DFT results

We ran PBEsol on rock-salt YN and found that its cell volume V is 114.5 Å³, its number of atoms in the cell is 8 and its volume per atom is 14.31 Å³. When HgIn14Ge6S28 [P1] is calculated with r2SCANh, the cell volume V (49 atoms) is 1157 Å³. We ran r2SCAN on the lithium iron arsenide Li3Fe4As4 [P4mm] and found that its cell volume V (Z = 1) is 183.1 Å³. We ran r2SCAN+D3(BJ) on the lanthanum indium oxide La4In2O [I4/mmm] and found that its cell volume V is 417.3 Å³ and its number of atoms in the cell is 14. When Cs4Ge(P2Se6)2 [Pca21] is calculated with r2SCAN, the cell volume V is 2853 Å³ and the number of formula units Z is 4. When AlBN2 [P3m1] is calculated with r2SCAN, the cell volume V (16 atoms) is 130.5 Å³. When the rubidium cadmium zinc fluoride Rb3Cd2ZnF9 [P-3m1] is calculated with r2SCAN, the cell volume V is 239.4 Å³ and the number of atoms in the cell is 15. When NiN6H12O4 [C2/m] is calculated with rev-vdW-DF2, the cell volume V is 371.5 Å³ and the number of atoms in the cell is 46. We ran WC on intermetallic TaRu5Al4 [P4/mmm] and found that its cell volume V is 138.4 Å³ and its number of formula units Z is 1. When rock-salt SnTe [Fm-3m] is calculated with MS2, the cell volume V is 247.4 Å³, the number of atoms in the cell is 8 and the volume per atom is 30.93 Å³. We ran HSE06 on intermetallic Zr3Mo [Immm] and found that its cell volume V is 168.5 Å³, its number of formula units Z is 2 and its volume per atom is 21.06 Å³. We ran PET-MAD-S 1.6 (machine-learned potential) on the strontium platinum iodide Sr2PtI [P21/m] and found that its cell volume V is 260.4 Å³ and its number of atoms in the cell is 8.